Calculated properties

1. YGe₃(010) [Cmcm] on top of LaSe(100) [Fm-3m]: r2SCAN+rVV10 closest atomic contact across the interface 3.05 angstrom, work function difference (YGe₃ minus LaSe) 2.85 eV
2. AcCa₂KSe₄ (space group P2/m, monoclinic): r2SCAN+rVV10 E_form -2.16 eV per atom
3. InTe (space group R-3m, rhombohedral): r2SCAN+rVV10 conduction-band effective mass 0.26 mₑ; vs measured: InTe (tetragonal, I4/mcm): electron mass 0.09 m_e
4. Ba4Bi2S (space group I4/mmm): r2SCAN+rVV10 (remark: has imaginary modes; without LO-TO splitting) ω_max(Γ) 281 cm-1
5. pyrite-type MgTe₂ (space group Pa-3, cubic), electrons: r2SCAN + SOC (remark: The undoped crystal's own electrons and holes change the coefficient by 10 μV/K or more up to 10¹⁸ per cm³ at 900 K, and the second set's often at heavier doping and lower temperature too. Those values hang on the gap, and on giving electrons and holes the same relaxation time. r2SCAN usually makes a gap too narrow. HSE06 gives these bands a gap of 1.73 eV) largest ratio of power factor to scattering time at 300 K 7.0 ×10¹⁰ W/(m K² s), largest ratio of power factor to scattering time at 600 K 16 ×10¹⁰ W/(m K² s), largest ratio of power factor to scattering time at 900 K 26 ×10¹⁰ W/(m K² s)
6. La2CoCrO6 (space group R-3), at 600 K: r2SCAN+U third- to second-order force ratio F3/F2 in percent at classical thermal displacements 20, % of heat-carrying phonon scattering from 4ph processes 23, Wigner coherence term as a percentage of total κL 27
7. Ba4AsTe2Br (space group Cmmm): r2SCAN+rVV10 V/N 41.1 Å^3/atom
8. RbKIn2O2 (space group Cm): r2SCAN meta-GGA energy above the ground-state hull 45 meV per atom, crystal binding energy relative to isolated atoms 3.26 eV per atom, mass density 4.44 g/cm^3
9. Al₃Au₄CuCa₂ (space group P-4m2, tetragonal): r2SCAN meta-GGA imaginary dielectric function ε2 (interband only) at 0.5 eV 95, imaginary dielectric function ε2 (interband only) at 0.75 eV 55, imaginary dielectric function ε2 (interband only) at 1 eV 32, imaginary dielectric function ε2 (interband only) at 1.25 eV 28, imaginary dielectric function ε2 (interband only) at 1.5 eV 23, imaginary dielectric function ε2 (interband only) at 2 eV 13
10. CoRuScP₂(100) surface (space group I-4m2, tetragonal), film thickness 5.7 Å: DFT (PBEsol) mean density of states in a window of roughly ±0.2 eV centred on EF 0.746 states/eV per atom
11. RhBiTeO₆ (space group P-31c, trigonal), holes: HSE06 + SOC absolute Seebeck coefficient S(T = 600 K) at doping level N = 1e+18 cm⁻³ 719 μV K⁻¹, absolute Seebeck coefficient S(T = 600 K) at doping level N = 1e+19 cm⁻³ 521 μV K⁻¹, absolute Seebeck coefficient S(T = 600 K) at doping level N = 1e+20 cm⁻³ 323 μV K⁻¹, absolute Seebeck coefficient S(T = 600 K) at doping level N = 1e+21 cm⁻³ 131 μV K⁻¹
12. Bi₆Mg₂La₃ (space group C2/m, monoclinic): r2SCAN+rVV10 plasma frequency ωp 3.87 eV, Fermi velocity vF (rms) 11.9 ×10⁵ m/s, ρ0λ product 40.2 ×10⁻¹⁶ Ω m², lowest Drude plasma frequency 0.47 eV, largest principal value of ωp 4.74 eV, electrical resistivity times electron mean free path (ρ·λ) for transport along the best axis 26.7 ×10⁻¹⁶ Ω m²